According to SevenNet-l3i5 (machine-learned potential), cubic HgIn7 (Fm-3m, cubic) has a lowest optical phonon at the zone centre (negative if imaginary) of -36.39 cm⁻¹.
According to PET-OMat-S (machine-learned potential), monoclinic Ta10VMo (C2/m, monoclinic) has a lowest optical phonon at the zone centre (negative if imaginary) of 77.38 cm⁻¹.
According to SG4, hexagonal titanium (P6/mmm, hexagonal) has a lowest optical phonon at the zone centre (negative if imaginary) of 139.9 cm⁻¹.
At the r²SCAN level, rhombohedral ordered In0.5Al0.5P0.5Sb0.5 (R3m, rhombohedral) shows a lowest optical phonon at the zone centre (negative if imaginary) of 33.36 cm⁻¹.